DFT results

- KNaLaTaO5 (space group P4/nmm): r²SCANh cell volume 277.2 Å³, number of formula units Z 2
- ordered Si0.5Ge0.5 (space group P21): DFT (PBEsol) unit-cell volume 227.4 Å³, number of atoms in the cell 12, volume per atom 18.95 Å³